Calculated properties

formula; symmetry; case; method; result
BaAu2GaAl intermetallic; No. 129; -; DFT (r2SCAN); "Ba 5d projected DOS at the Fermi level (states/eV per Ba atom) 0.74; Au 5d projected DOS at the Fermi level (states/eV per Au atom) 0.10; Ga 4s projected DOS at the Fermi level (states/eV per Ga atom) 0.050; Ga 4p projected DOS at the Fermi level (states/eV per Ga atom) 0.67; Al 3p projected DOS at the Fermi level (states/eV per Al atom) 0.85"
malayaite (CaSnSiO5); -; holes; r²SCAN+SOC; "thermoelectric power at 900 K and a carrier density of 1e+18 cm⁻³ 793 μV K⁻¹; thermoelectric power at 900 K and a carrier density of 1e+19 cm⁻³ 594 μV K⁻¹; thermoelectric power at 900 K and a carrier density of 1e+20 cm⁻³ 396 μV K⁻¹; thermoelectric power at 900 K and a carrier density of 1e+21 cm⁻³ 195 μV K⁻¹"
Ir2Zn intermetallic; No. 8; -; DFT (r2SCAN); "Ir 5d projected DOS at the Fermi level (states/eV per Ir atom) 0.87; Zn 3d projected DOS at the Fermi level (states/eV per Zn atom) 0.018"
Na4Ba3P4 (sodium barium phosphide); No. 71; -; hybrid DFT (HSE06); "calculated minimum direct band gap 1.07 eV; calculated E_gap with SO coupling 0.91 eV"